{"formula": "iron-tantalum-phosphorus glass (64 at.% Fe, 16 at.% Ta and 20 at.% P)", "xc": "r2SCAN", "remark": "a learned potential made the glass; this method failed its lab check", "phonon thermal conductivity at room temperature [W m⁻¹ K⁻¹]": 0.59}
{"formula": "amorphous Fe70B24Co6", "xc": "r2SCAN", "remark": "a learned potential made the glass; this method failed its lab check", "phonon thermal conductivity at room temperature [W m⁻¹ K⁻¹]": 0.92}
{"formula": "amorphous Fe69B18Al8Hf5", "xc": "r2SCAN", "remark": "a learned potential made the glass; this method failed its lab check", "phonon thermal conductivity at room temperature [W m⁻¹ K⁻¹]": 0.76}
{"formula": "amorphous Fe56Co20B16Ta8", "xc": "r2SCAN", "remark": "a learned potential made the glass; this method failed its lab check", "phonon thermal conductivity at room temperature [W m⁻¹ K⁻¹]": 0.76}
{"formula": "amorphous Fe64B23Y13", "xc": "r2SCAN", "remark": "a learned potential made the glass; this method failed its lab check", "phonon thermal conductivity at room temperature [W m⁻¹ K⁻¹]": 0.65}
{"formula": "tungsten-cobalt-tantalum glass (58 at.% W, 27 at.% Co and 15 at.% Ta)", "xc": "r2SCAN", "remark": "a learned potential made the glass; this method failed its lab check", "phonon thermal conductivity at room temperature [W m⁻¹ K⁻¹]": 0.55}